Computed values

Q: What does DFT-LDA give for bromine (space group P21/c)?
A: The unit cell volume (4 atoms) is 112.2 Å³.

Q: What does PBE+U give for Li4Mn5Ni3O16 (space group Cm)?
A: The unit cell volume (56 atoms) is 546.0 Å³.

Task: estimate the SOGGA11 result for Ga2AlNAs2 (space group Cm).
Answer: unit cell volume 217.9 Å³, number of atoms in the cell 12 and volume per atom 18.16 Å³

Task: estimate the HISS+SOC result for Y4S4TeSe (space group C2/m).
Answer: unit cell volume 577.5 Å³ and number of formula units Z 2

Q: What does r2SCAN meta-GGA give for Rb3TbHo2O6 (space group C2/m)?
A: The conventional cell volume (24 atoms) is 407.3 Å³.

Task: estimate the DFT (PBEsol) result for SrEuIr4Ge4 (space group Cmmm).
Answer: cell volume (20 atoms) 364.4 Å³

Q: What does MACE-MPA-0 (machine-learned potential) give for HfNb2C2Si (space group P3m1)?
A: The volume of the unit cell is 82.00 Å³, the number of atoms in the cell is 6 and the volume per atom is 13.67 Å³.

Task: estimate the r2SCAN meta-GGA result for Al4TiO8 (space group C2/m).
Answer: cell volume 264.4 Å³ and number of formula units Z 2